DFT results

When KAsO3 (space group #148) is calculated with HSE, the conduction-band effective mass is 0.46 m0.